## Ag<sub>3</sub>Sn with Zn substituted for 4 of the 18 Ag atoms and Bi for 1 of the 6 Sn atoms
DFT-r2SCAN results
remark: it fails the test of stability
volume change on formation from the elements: -3.96 %
formation energy relative to the pure elements: 0.0439 eV/atom
energy above competing phases: 0.062 eV/atom